Computed values

Formula, Symmetry, Method, Refractive index at long wavelengths, Electronic permittivity, Refractive index at 589 nm, Birefringence at long wavelengths, Birefringence at 589 nm, Abbe number
double perovskite strontium magnesium tungstate, I4/m, r2SCAN shifted to the HSE06 gap, 2.04, 4.17, 2.10, 0.007, 0.007, 26